Computed values

Ni4S in P-421c | GGA-PBEsol | volume of the unit cell (10 atoms) 107.3 Å³
AgScTe2 in R3m, No. 160 | SevenNet-l3i5+D3(BJ) (machine-learned potential) | volume of the unit cell (hexagonal axes, Z = 3) 342.2 Å³
AlScB2O6 in C2/c, No. 15 | r²SCAN | volume of the unit cell 323.2 Å³ | number of atoms in the cell 40 | volume per atom 8.080 Å³
YRb2CsBr6 in C2/c, No. 15 | r2SCAN+rVV10 | volume of the unit cell (Z = 4) 1584 Å³
MgTl2Se2 in P-3m1, No. 164 | r2SCAN+rVV10 | volume of the unit cell (Z = 1) 136.0 Å³ | volume per atom 27.19 Å³
In3Pd2Ca3Ge in P-62m, No. 189 | r2SCAN+D3(BJ)-ATM | volume of the unit cell (Z = 1) 204.7 Å³
orthorhombic SiP in Cmc21 | rVV10 | volume of the unit cell 1011 Å³ | number of formula units Z 24 | volume per atom 21.07 Å³
Al3Ga3OsRu2 in P4/nmm, No. 129 | r²SCAN | volume of the unit cell (Z = 2) 249.7 Å³ | volume per atom 13.87 Å³
Ga3Tl3S3Te2Se in P31m, No. 157 | SevenNet-0+D3(BJ) (machine-learned potential) | volume of the unit cell (12 atoms) 321.1 Å³ | volume per atom 26.76 Å³
AgCd2GaS4 in Pmn21 | RPBE | volume of the unit cell 402.4 Å³ | number of formula units Z 2
BiAuS in P1, No. 1 | r²SCAN | volume of the unit cell (Z = 2) 166.6 Å³ | volume per atom 27.77 Å³
WTa4C5 in I4/m, No. 87 | PET-OMAD-S (machine-learned potential) | volume of the unit cell 216.1 Å³ | number of atoms in the cell 20
ordered Cs0.5Rb0.5Ni6In7 in P-3m1, No. 164 | r2SCAN+rVV10 | volume of the unit cell (56 atoms) 1121 Å³
RuZrSr2O6 in I4/m, No. 87 | r²SCAN | volume of the unit cell (20 atoms) 260.9 Å³
cubic Laves phase Co2Lu in Fd-3m, No. 227 | r²SCAN | volume of the unit cell (Z = 8) 350.9 Å³
SiC in R3m, No. 160 | GGA-PBE | volume of the unit cell (hexagonal axes) 262.2 Å³ | number of formula units Z 12 | volume per atom 10.93 Å³
TiO2 in Fd-3m, No. 227 | PET-MAD-S 1.6+D3(BJ) (machine-learned potential) | volume of the unit cell (Z = 8) 577.4 Å³ | volume per atom 24.06 Å³
Pd8V3Ti in C2/m, No. 12 | SevenNet-0 (machine-learned potential) | volume of the unit cell 357.4 Å³ | number of atoms in the cell 24
Zr6NiGe2 in P-62m | GAM | volume of the unit cell (9 atoms) 178.2 Å³ | volume per atom 19.80 Å³
SnSe2O6 in Pa-3, No. 205 | DFT-LDA | volume of the unit cell (Z = 4) 522.7 Å³
Ti4CoMgO8 in F-43m, No. 216 | GGA-PBEsol | volume of the unit cell (Z = 4) 591.6 Å³
Mo5Ti2Ta in P42/mmc, No. 131 | GGA-PBEsol | volume of the unit cell 248.1 Å³ | number of atoms in the cell 16
Ir2Al2Ca3O12 in P1, No. 1 | r2SCAN+rVV10 | volume of the unit cell (19 atoms) 207.9 Å³ | volume per atom 10.94 Å³
SnCdAsSb in Cc, No. 9 | SG4 | volume of the unit cell (16 atoms) 493.8 Å³